Simulation summary

DFT (r2SCAN) run on Al₂V₃TiC₂ in P3m1, trigonal finished: C11 = 347 GPa, C12 = 77.0 GPa, C13 = 97.4 GPa, C33 = 335 GPa, C44 = 148 GPa, C14 = -1.6 GPa
DFT (r2SCAN) run on silver hexafluorogermanate in P2₁/c, monoclinic finished: C11 = 19.3 GPa, C12 = 11.0 GPa, C13 = 12.1 GPa, C22 = 12.5 GPa, C23 = 8.1 GPa, C33 = 20.5 GPa
DFT (r2SCAN) run on Ta3Zn3N in Fd-3m finished: C11 = 347 GPa, C12 = 131 GPa, C44 = 129 GPa
r2SCAN+rVV10 run on C₁₀H₂₁Br₂N₃ in P2₁, monoclinic finished: C46 = -1.2 GPa
DFT (r2SCAN) run on Al₄GaIr₃La₂ in P4̄m2, tetragonal finished: C11 = 147 GPa, C12 = 99.3 GPa, C13 = 112 GPa, C33 = 159 GPa, C44 = 40.8 GPa, C66 = 11.3 GPa
DFT (r2SCAN) run on RhRuBaAs₂ in I4̄m2, tetragonal finished: C11 = 181 GPa, C12 = 67.1 GPa, C13 = 53.3 GPa, C33 = 105 GPa, C44 = 30.8 GPa, C66 = 86.1 GPa
DFT (r2SCAN) run on PuNa₅O₆ in C2/m, monoclinic finished: C44 = 30.8 GPa, C55 = 40.8 GPa, C66 = 42.1 GPa, C15 = 11.8 GPa, C25 = -1.8 GPa, C35 = 4.1 GPa
DFT (r2SCAN) run on Cu₃Ni₄Ti₂ in P3̄m1, trigonal finished: C11 = 293 GPa, C12 = 163 GPa, C13 = 112 GPa, C33 = 319 GPa, C44 = 43.3 GPa, C14 = 53.5 GPa
DFT (r2SCAN) run on boron carbide in Cm, monoclinic finished: C44 = 216 GPa, C55 = 205 GPa, C66 = 197 GPa, C15 = -34.7 GPa, C25 = 50.1 GPa, C35 = 36.7 GPa
DFT (r2SCAN) run on GaY₂Si₂ in P4/mbm, tetragonal finished: C11 = 96.0 GPa, C12 = 59.9 GPa, C13 = 61.2 GPa, C33 = 169 GPa, C44 = 76.3 GPa, C66 = 55.7 GPa
DFT (r2SCAN) run on Zn₄AuPd₃La₂ in P4̄m2, tetragonal finished: C11 = 113 GPa, C12 = 74.4 GPa, C13 = 96.9 GPa, C33 = 120 GPa, C44 = 20.4 GPa, C66 = 4.5 GPa
r2SCAN+U run on BiNiIn2O6 in R3 finished: C11 = 258 GPa, C12 = 138 GPa, C13 = 110 GPa, C33 = 196 GPa, C44 = 60.1 GPa, C14 = 4.2 GPa
DFT (r2SCAN) run on Sc2MgIn5 in Pbam finished: C44 = 42.4 GPa, C55 = 43.5 GPa, C66 = 37.3 GPa
DFT (r2SCAN) run on In₂Mg₈Sb in C2/m, monoclinic finished: C46 = -1.3 GPa
DFT (r2SCAN) run on MnSiB in P21/m finished: C46 = -21.2 GPa
DFT (r2SCAN) run on Al₅Zn₂Ba in Immm, orthorhombic finished: C11 = 83.0 GPa, C12 = 40.8 GPa, C13 = 41.4 GPa, C22 = 163 GPa, C23 = 21.7 GPa, C33 = 124 GPa
DFT (r2SCAN) run on LiNaSe in Pnma, orthorhombic finished: C11 = 67.8 GPa, C12 = 15.9 GPa, C13 = 15.8 GPa, C22 = 70.0 GPa, C23 = 24.6 GPa, C33 = 52.5 GPa
DFT (r2SCAN) run on IrCoFeV in Pmmm, orthorhombic finished: C11 = 291 GPa, C12 = 186 GPa, C13 = 168 GPa, C22 = 306 GPa, C23 = 139 GPa, C33 = 284 GPa
r2SCAN+rVV10 run on V₂TiTe₆ in P1̄, triclinic finished: C44 = 22.9 GPa, C55 = 11.0 GPa, C66 = 12.1 GPa, C14 = 0.8 GPa, C15 = -0.5 GPa, C16 = -0.6 GPa
r2SCAN+rVV10 run on C₁₄H₁₃NO₂ in P1̄, triclinic finished: C44 = 7.2 GPa, C55 = 7.2 GPa, C66 = 6.1 GPa, C14 = -0.1 GPa, C15 = -1.5 GPa, C16 = 0.0 GPa
DFT (r2SCAN) run on barium hexaboride in Pm3̄m, cubic finished: C11 = 397 GPa, C12 = 26.1 GPa, C44 = 115 GPa
DFT (r2SCAN) run on Nb₃MgO₈ in Cm, monoclinic finished: C46 = 0.6 GPa
DFT (r2SCAN) run on IrRhSr₂O₆ in C2/m, monoclinic finished: C11 = 218 GPa, C12 = 92.5 GPa, C13 = 132 GPa, C22 = 376 GPa, C23 = 76.1 GPa, C33 = 336 GPa
r2SCAN+rVV10 run on IrInH6 in C2 (remark: elastically unstable) finished: C11 = 150 GPa, C12 = 88.1 GPa, C13 = 12.4 GPa, C22 = 150 GPa, C23 = -1.7 GPa, C33 = 24.6 GPa
r2SCAN+rVV10 run on monoclinic potassium hexachlorotellurate finished: C46 = 1.3 GPa
r2SCAN+U run on MoInO₄ in C2/c, monoclinic finished: C44 = 46.0 GPa, C55 = 99.1 GPa, C66 = 48.4 GPa, C15 = -20.5 GPa, C25 = -15.6 GPa, C35 = -5.9 GPa
r2SCAN+rVV10 run on Bi₂PtBa₂ in C2/m, monoclinic finished: C44 = 22.7 GPa, C55 = 12.9 GPa, C66 = 18.3 GPa, C15 = -2.3 GPa, C25 = 0.8 GPa, C35 = 2.4 GPa
DFT (r2SCAN) run on Sc3Pd2Ga4 in C2/m finished: C11 = 190 GPa, C12 = 67.5 GPa, C13 = 63.8 GPa, C22 = 199 GPa, C23 = 94.6 GPa, C33 = 153 GPa
DFT (r2SCAN) run on Sc8C2N3 in C2/m finished: C44 = 71.8 GPa, C55 = 74.1 GPa, C66 = 103 GPa, C15 = 10.1 GPa, C25 = -9.7 GPa, C35 = -2.2 GPa
r2SCAN+rVV10 run on C₆H₆CaCl₂N₂O in Pc, monoclinic finished: C46 = -2.8 GPa
r2SCAN+U run on Sr3Cr2ZrO9 in C2 finished: C11 = 324 GPa, C12 = 103 GPa, C13 = 109 GPa, C22 = 310 GPa, C23 = 105 GPa, C33 = 305 GPa
DFT (r2SCAN) run on GaAuIrLa₂ in P2₁/m, monoclinic finished: C44 = 5.8 GPa, C55 = 25.3 GPa, C66 = 27.3 GPa, C15 = 8.7 GPa, C25 = 4.9 GPa, C35 = 4.4 GPa